Calculated properties

Calculations on BaCo$_{10}$As$_6$ (Pnma, #62) with r²SCAN yield a magnetic moment of 0.00 μB per atom.
Calculations on Xe (Im$\bar{3}$m, #229) (at 2 GPa) with HSE06+BSE yield a lowest direct exciton binding energy of 0.796 eV, a lowest bright exciton energy of 6.717 eV and a n$_{BSE}$(589 nm) of 1.795. Measurements on Xe (solid, Fm-3m) find an exciton binding energy of 1.02 eV (depends on the exciton model applied). Measurements on Xe (solid, Fm-3m) at ambient pressure find a refractive index of 1.49 (40 K).
Calculations on Ba$_2$SrPd$_2$ (Immm, #71) with r²SCAN yield a ρλ along the worst axis of 46.5 ×10⁻¹⁶ Ω m².
Calculations on KPbBiTeO$_6$ (P2$_1$, #4) with r2SCANh yield a ΔH$_f$ of -1.34 eV per atom.
Calculations on Rb$_3$YbV$_2$O$_8$ (P$\bar{3}$m1, #164) with r²SCAN yield an EFG V$_{zz}$ (V) of -1.65 ×10²¹ V/m², an EFG asymmetry (V) of 0.00, a magnitude of the V quadrupole coupling constant of 2.07 MHz and a highest NQR transition frequency for V of 0.444 MHz.
With WC, we obtain for La$_3$SbBi$_2$ (Immm, #71) a density of states within about 0.4 eV of the Fermi energy of 0.212 states/eV per atom.
Calculations on Fe$_6$Zn (R$\bar{3}$m, #166) (u: 6.6, double counting: fixed, bands: pbesol, kelvin: 600) with PBEsol+DMFT at 600 K with U = 6.6 eV and a fixed double counting yield a minimum of the magnetic-ion character at the VBM and at the CBM (DMFT, 0 if gapless or if the gap is set by a wide band) of 0.00 %.
With r²SCAN, we obtain for an interstitial H atom adjacent to a vacancy on the Sn sublattice in rutile SnO$_2$ (P4$_2$/mnm, #136) (remark: v_Sn–H_i can rearrange into a lower defect) a metastable ε(−/2−) − E$_v$ of 0.88 eV.
Calculations on PtRu$_2$(NH$_3$)$_{10}$Cl$_{10}$ (C2/m, #12) with r2SCAN+rVV10 yield an average volume per atom of 10.8 Å³ per atom.
With r²SCAN, we obtain for MgPd3B (Cc) an interband contribution to ε$_2$ at 3 eV of 12 and an interband contribution to ε$_2$ at 5 eV of 5.6.
Calculations on the (10-1) surface of Hf4Co2In5 (P2/m) with the study of adsorption in HSE06 (starting from r2SCAN's structures) yield an energy of oxygen adsorption with the Heyd–Scuseria–Ernzerhof (HSE06) functional of -1.715 eV.
Calculations on FeAsO$_4$ (P$\bar{1}$, #2) (at 600 K) with r2SCAN+U yield an intragrain lattice thermal conductivity along a for a grain size of 100 nm of 2.7 W m⁻¹ K⁻¹, a grain-interior phonon thermal conductivity parallel to b at 100 nm grain size of 2.8 W m⁻¹ K⁻¹ and a c-axis lattice thermal conductivity of a single 100 nm grain of 4.2 W m⁻¹ K⁻¹.
With r²SCAN, we obtain for CaIn$_2$Ge (P4/mmm, #123) a shear modulus G of 23.3 GPa, an E-modulus of 60.5 GPa, a Poisson's ratio of 0.30, a ρ of 5.96 g/cc, a modulus of hydrostatic compression of 49.6 GPa and an A^U of 0.07.
Calculations on CaGeO$_3$ perovskite (Pnma, #62) with r²SCAN yield an average vibrational frequency of the calcium atoms of 228 cm-1, an average vibrational frequency of the germanium atoms of 277 cm-1 and an average vibrational frequency of the oxygen atoms of 445 cm-1.
With LDA+U, we obtain for Ba$_2$AgO$_2$F (R$\bar{3}$m, #166) a wavenumber of the lowest-lying optical phonon at the Brillouin zone centre (negative if imaginary) of 48.72 cm-1.
Calculations on HfZrV$_2$As$_2$ (I4mm, #107) with r²SCAN yield a magnetic moment of 0.00 μB per atom.